Within PET-MAD-S 1.6 (machine-learned potential), Bi2TiMoO8 in C2, monoclinic is found to have a volume of the unit cell of 313.9 Å³ and a number of formula units Z of 2.
Zn2Cd2O3S in P4/mmm, tetragonal was studied in GGA-PBEsol, where its cell volume equals 106.1 Å³ and its number of atoms in the cell equals 8.
Within PET-OMat-S (machine-learned potential), PbAg2AlSe4 in I222 is found to have a unit cell volume of 400.0 Å³ and a number of atoms in the cell of 16.
Within r2SCAN+rVV10, ZnIn2SnP4 in Pmn21 is found to have a cell volume V (16 atoms) of 382.2 Å³.